{"formula": "Zn3HgSe4", "sg": "No. 115", "xc": "r²SCAN", "volume of the unit cell [Å³]": 193.9, "number of formula units Z": 1}
{"formula": "Si3N2O3", "sg": "No. 36", "xc": "MACE-MPA-0 (machine-learned potential)", "cell volume V [Å³]": 301.2, "number of formula units Z": 4}
{"formula": "PtF5", "sg": "No. 14", "xc": "r2SCAN+rVV10", "conventional cell volume (Z = 8) [Å³]": 601.0}
{"formula": "Zn17ZrCa", "sg": "No. 160", "xc": "r²SCAN", "conventional cell volume (hexagonal axes) [Å³]": 865.8, "number of formula units Z": 3, "volume per atom [Å³]": 15.19}
{"formula": "ilmenite-type MgGeO3", "sg": "No. 148", "xc": "HSE06+D3", "unit cell volume (hexagonal axes, Z = 6) [Å³]": 283.5}
{"formula": "InCsCl3", "sg": "No. 221", "xc": "PBEsol", "unit-cell volume [Å³]": 153.6, "number of formula units Z": 1, "volume per atom [Å³]": 30.72}
{"formula": "stannite-type SnHgCu2S4", "xc": "PET-MAD-S 1.6 (machine-learned potential)", "volume of the unit cell [Å³]": 341.4, "number of atoms in the cell": 16, "volume per atom [Å³]": 21.34}
{"formula": "SnCoLa2", "sg": "No. 160", "xc": "vdW-DF3-opt1", "unit-cell volume (hexagonal axes) [Å³]": 294.8, "number of formula units Z": 3}
{"formula": "YPtTiTe5", "sg": "P-3m1", "xc": "r2SCAN+rVV10", "volume of the conventional unit cell (Z = 4) [Å³]": 910.1, "volume per atom [Å³]": 28.44}
{"formula": "Co2NbSi", "sg": "P63/mmc", "xc": "r²SCAN", "conventional cell volume (8 atoms) [Å³]": 100.3, "volume per atom [Å³]": 12.54}
{"formula": "Pd5Os4", "sg": "No. 139", "xc": "PET-OMat-S (machine-learned potential)", "unit-cell volume [Å³]": 267.8, "number of formula units Z": 2}
{"formula": "Hf4ZnC2Bi", "sg": "No. 187", "xc": "r²SCAN", "volume of the conventional unit cell (Z = 1) [Å³]": 137.5}
{"formula": "CdZnFr2SbAs", "sg": "No. 8", "xc": "PBEsol", "volume of the conventional unit cell [Å³]": 856.6, "number of formula units Z": 4}
{"formula": "Pt2Mg2Sr", "sg": "No. 139", "xc": "r²SCAN", "unit-cell volume (Z = 2) [Å³]": 215.8, "volume per atom [Å³]": 21.58}
{"formula": "cubic TiS2", "sg": "Fd-3m", "xc": "LDA", "volume of the unit cell [Å³]": 855.3, "number of formula units Z": 16}
{"formula": "VTa2Si6", "sg": "No. 21", "xc": "PET-OMat-S (machine-learned potential)", "unit cell volume (Z = 2) [Å³]": 254.1}